{"compound": "VZrS2Se2", "space_group": "P-3m1, trigonal", "method": "rev-vdW-DF2", "unit cell volume [Å³]": 127.0, "number of atoms in the cell": 6, "volume per atom [Å³]": 21.17}
{"compound": "AuAlS2", "space_group": "R-3m, rhombohedral", "method": "r2SCAN+rVV10", "unit cell volume (hexagonal axes, Z = 3) [Å³]": 229.2, "volume per atom [Å³]": 19.10}